Computed values

PrTaO4 (space group P2_1/c) / r2SCAN / Cv(50 K): 21.6 J/(mol K) / Cv(100 K): 51.6 J/(mol K) / Cv(200 K): 94.2 J/(mol K) / Cv(298 K): 116.4 J/(mol K) / Cv(600 K): 139.2 J/(mol K) / Cv(1000 K): 145.8 J/(mol K)
Cu2(AsO4)Cl (space group P21/m) / r2SCAN / Cv(50 K): 32.0 J/(mol K) / Cv(100 K): 78.4 J/(mol K) / Cv(200 K): 130.4 J/(mol K) / Cv(298 K): 156.0 J/(mol K) / Cv(600 K): 184.8 J/(mol K) / Cv(1000 K): 193.6 J/(mol K)
scheelite-type NaTcO4 (space group I4_1/a) / r2SCAN / Cv(50 K): 30.0 J/(mol K) / Cv(100 K): 63.6 J/(mol K) / Cv(200 K): 96.6 J/(mol K) / Cv(298 K): 112.8 J/(mol K) / Cv(600 K): 135.6 J/(mol K) / Cv(1000 K): 144.0 J/(mol K)
SrAg2GeSe2S2 (space group C2) / r2SCAN / Cv(50 K): 88.0 J/(mol K) / Cv(100 K): 140.0 J/(mol K) / Cv(200 K): 177.6 J/(mol K) / Cv(298 K): 188.8 J/(mol K) / Cv(600 K): 196.8 J/(mol K) / Cv(1000 K): 198.4 J/(mol K)
CuAl2Cr3Se8 (space group R3m) / r2SCAN / Cv(50 K): 81 J/(mol K) / Cv(100 K): 200 J/(mol K) / Cv(200 K): 295 J/(mol K) / Cv(298 K): 322 J/(mol K) / Cv(600 K): 342 J/(mol K) / Cv(1000 K): 347 J/(mol K)
SmMgIn (space group P-62m) / r2SCAN / Cv(50 K): 30.6 J/(mol K) / Cv(100 K): 54.9 J/(mol K) / Cv(200 K): 68.4 J/(mol K) / Cv(298 K): 71.7 J/(mol K) / Cv(600 K): 74.1 J/(mol K) / Cv(1000 K): 74.7 J/(mol K)
LiHoW2O8 (space group P2/c) / r2SCAN / Cv(50 K): 41 J/(mol K) / Cv(100 K): 96 J/(mol K) / Cv(200 K): 176 J/(mol K) / Cv(298 K): 221 J/(mol K) / Cv(600 K): 274 J/(mol K) / Cv(1000 K): 289 J/(mol K)
Hf2TiS6 (space group C2/m) / r2SCAN+rVV10 / Cv(50 K): 46.8 J/(mol K) / Cv(100 K): 108.9 J/(mol K) / Cv(200 K): 179.1 J/(mol K) / Cv(298 K): 201.6 J/(mol K) / Cv(600 K): 218.7 J/(mol K) / Cv(1000 K): 222.3 J/(mol K)
Ba2GeSb4S10 (space group P4_2/mbc) / r2SCAN+rVV10 / Cv(50 K): 144 J/(mol K) / Cv(100 K): 264 J/(mol K) / Cv(200 K): 362 J/(mol K) / Cv(298 K): 393 J/(mol K) / Cv(600 K): 416 J/(mol K) / Cv(1000 K): 422 J/(mol K)
Pt3Ge2 (space group Pnma) / r2SCAN / Cv(50 K): 53.0 J/(mol K) / Cv(100 K): 93.0 J/(mol K) / Cv(200 K): 115.0 J/(mol K) / Cv(298 K): 120.0 J/(mol K) / Cv(600 K): 123.5 J/(mol K) / Cv(1000 K): 124.5 J/(mol K)
CaVOS2 (space group C2/m) / r2SCAN / Cv(50 K): 19.5 J/(mol K) / Cv(100 K): 56.5 J/(mol K) / Cv(200 K): 94.5 J/(mol K) / Cv(298 K): 108.5 J/(mol K) / Cv(600 K): 120.0 J/(mol K) / Cv(1000 K): 123.0 J/(mol K)
CaZnOS (space group P63mc) / r2SCAN / Cv(50 K): 18.0 J/(mol K) / Cv(100 K): 44.8 J/(mol K) / Cv(200 K): 74.8 J/(mol K) / Cv(298 K): 86.4 J/(mol K) / Cv(600 K): 96.0 J/(mol K) / Cv(1000 K): 98.4 J/(mol K)
Ag3Sn2Ge3P6 (space group I-43m) / r2SCAN / Cv(50 K): 106 J/(mol K) / Cv(100 K): 196 J/(mol K) / Cv(200 K): 286 J/(mol K) / Cv(298 K): 316 J/(mol K) / Cv(600 K): 340 J/(mol K) / Cv(1000 K): 346 J/(mol K)
Rb2NaCoF6 (space group Immm) / r2SCAN+U / Cv(50 K): 62 J/(mol K) / Cv(100 K): 133 J/(mol K) / Cv(200 K): 199 J/(mol K) / Cv(298 K): 223 J/(mol K) / Cv(600 K): 242 J/(mol K) / Cv(1000 K): 247 J/(mol K)
Bi2SiO5 (space group C2/c) / r2SCAN / Cv(50 K): 42.4 J/(mol K) / Cv(100 K): 81.6 J/(mol K) / Cv(200 K): 127.2 J/(mol K) / Cv(298 K): 152.8 J/(mol K) / Cv(600 K): 183.2 J/(mol K) / Cv(1000 K): 192.8 J/(mol K)
LaSiP3 (space group P2_1/c) / r2SCAN / Cv(50 K): 25.0 J/(mol K) / Cv(100 K): 57.5 J/(mol K) / Cv(200 K): 93.0 J/(mol K) / Cv(298 K): 107.5 J/(mol K) / Cv(600 K): 120.0 J/(mol K) / Cv(1000 K): 123.0 J/(mol K)